Ga2S8Sn2Zn (space group P-4, no. 81) | r²SCAN+rVV10 | density 3.85 g/cm^3 | cohesive energy E_c 3.66 eV per atom